Calculated properties

BaBiSb (Cmcm) / r2SCAN+rVV10 / interband ε2 averaged over 800–2500 nm: 18
ZB gallium arsenide, Te(As)-S(As) complex / HSE06 (remark: the host may rearrange around S_As–Te_As(0)) / M_tot (q = 0): 0 μ_B
Mg3InGaO6 (#160), 600 K / r2SCAN / lattice contribution to the thermal conductivity along a within one grain of size 100 nm: 9.2 W m-1 K-1 / κL along b in a single 100 nm grain: 9.2 W m-1 K-1 / c-axis lattice thermal conductivity of a single 100 nm grain: 2.6 W m-1 K-1
Ce2Mo2C3 (C2/m) / r2SCAN / heat of formation: -0.36 eV/atom
PdGeSeS2 (#12), V(S), Wyckoff position 4i (0.13, 0, 0.96), at the chemical potential limit that most favours the defect / r2SCAN+rVV10 with HSE06 band edges / formation energy (charge +2, Fermi level at VBM): 0.92 eV / formation energy (charge +1, Fermi level at VBM): 1.86 eV / formation energy (charge 0, Fermi level at VBM): 1.77 eV / formation energy (charge -1, Fermi level at VBM): 3.06 eV / formation energy (charge -2, Fermi level at VBM): 4.81 eV
NbFeNiGa (I-4m2) / r2SCAN+rVV10 / total magnetic moment per atom: 0.50 μB per atom
C4H18Ca2Cl4O8 (#14) / r2SCAN+rVV10 / effective hole mass for density of states calculations: 6.3 m_0 / 300 K effective density of valence-band states NV: 3.9e+20 per cm³ / energy offset between the first and second valence bands: 0.00 eV
Hf2NbSi2 (#127) / r2SCAN / ρ_calc: 9.75 g/cc / energy above the convex hull of competing phases: -23 meV/atom / atomization energy per atom: 6.56 eV/atom / N(EF): 0.34 per eV per atom